formula & space group & functional & result \\
\hline
Cs2ZnOs(CN)6 & Fm-3m & r2SCAN & field gradient's asymmetry (N) 0.00; quadrupole coupling size (N) 2.80 MHz; highest NQR line (N) 2.10 MHz \\
In3PaF8 & Pm-3m & r2SCAN & field gradient's asymmetry (F) 0.00 \\
CuMgIn2Te4 & I-42m & r²SCAN+rVV10 & field gradient's asymmetry (In) 0.00; quadrupole coupling size (In) 27.3 MHz; highest NQR line (In) 4.55 MHz; field gradient Vzz (Te) 19.4 ×10²¹ V/m²; field gradient's asymmetry (Te) 0.84 \\
TaMoIr2 & I4/mmm & r2SCAN & field gradient's asymmetry (Ta) 0.00; field gradient's asymmetry (Mo) 0.00 \\
RhIr2 & P-3m1 & r2SCAN & field gradient's asymmetry (Rh) 0.00 \\
Ba4SrNb3O12 & Im-3m & r2SCAN & field gradient's asymmetry (Nb) 0.00; quadrupole coupling size (Nb) 204 MHz; highest NQR line (Nb) 33.9 MHz \\
MoMnPt2 & P4/mmm & r2SCAN & field gradient's asymmetry (Mo) 0.00; field gradient Vzz (Mn) -0.83 ×10²¹ V/m²; field gradient's asymmetry (Mn) 0.00 \\
Ba4ScNb3O12 & Im-3m & r2SCAN & field gradient's asymmetry (Nb) 0.00; quadrupole coupling size (Nb) 62.0 MHz; highest NQR line (Nb) 10.3 MHz \\
Hf3Ru2Au & P4/mmm & r2SCAN & field gradient's asymmetry (Ru) 0.00 \\
NaSrCrH6 & F-43m & r2SCAN & field gradient's asymmetry (Cr) 0.00; quadrupole coupling size (Cr) 0.033 MHz; highest NQR line (Cr) 0.017 MHz; field gradient Vzz (H) 0.60 ×10²¹ V/m²; field gradient's asymmetry (H) 0.34; quadrupole coupling size (H) 0.041 MHz \\
LiHF2 & R-3m & r2SCAN & field gradient's asymmetry (F) 0.00 \\
La2AuAl6Si4 & R-3m & r2SCAN & field gradient's asymmetry (La) 0.00 \\
CaLa2O4 & Fd-3m & r2SCAN & field gradient's asymmetry (O) 0.00; quadrupole coupling size (O) 0.728 MHz; highest NQR line (O) 0.218 MHz \\
LiAuI6 & P-1 & r²SCAN+rVV10 & field gradient's asymmetry (Li) 0.61 \\
MoRhPt & I4mm & r2SCAN & field gradient's asymmetry (Mo) 0.00; field gradient Vzz (Rh) 3.58 ×10²¹ V/m²; field gradient's asymmetry (Rh) 0.00 \\
Cs2LiCo(CN)6 & Fm-3m & r2SCAN & field gradient's asymmetry (N) 0.00; quadrupole coupling size (N) 3.85 MHz; highest NQR line (N) 2.89 MHz \\
WMnPt4 & P4/mmm & r2SCAN & field gradient's asymmetry (W) 0.00; field gradient Vzz (Mn) -2.69 ×10²¹ V/m²; field gradient's asymmetry (Mn) 0.00; quadrupole coupling size (Mn) 21.5 MHz; highest NQR line (Mn) 6.44 MHz \\
Rb4CoH6 & Im-3m & r2SCAN & field gradient's asymmetry (H) 0.00; quadrupole coupling size (H) 0.064 MHz; highest NQR line (H) 0.048 MHz \\
ordered Y3Mg0.5Zn0.5 & I4/mmm & r2SCAN & field gradient's asymmetry (Zn) 0.00 \\
RuIr2 & P-3m1 & r2SCAN & field gradient's asymmetry (Ru) 0.00 \\
Sc2Rh4Pt2B & I4/mmm & r2SCAN & field gradient's asymmetry (B) 0.00; quadrupole coupling size (B) 0.151 MHz; highest NQR line (B) 0.076 MHz \\
TaNi3S4 & P-43m & r2SCAN & field gradient's asymmetry (Ni) 0.00; field gradient Vzz (Ta) 0.00 ×10²¹ V/m²; field gradient Vzz (S) -6.53 ×10²¹ V/m² \\
Mg11Pd4Pt9 & Cmmm & r2SCAN & field gradient's asymmetry (Pd) 1; quadrupole coupling size (Pd) 67.9 MHz; highest NQR line (Pd) 18.0 MHz \\
Hg3HfO2F6 & R-3m & r²SCAN+rVV10 & field gradient's asymmetry (Hf) 0.00; field gradient Vzz (O) -17.2 ×10²¹ V/m²; field gradient's asymmetry (O) 0.00 \\